First-principles data

Formula; Space group; Functional; Result
intermetallic Ag2CoAl3; P4/mmm, tetragonal; r2SCAN; softest optical mode frequency at q = 0 (negative if unstable) 68.56 cm⁻¹
C9Fe3O9Te2; P-1; B1WC; computed min. direct gap 2.863 eV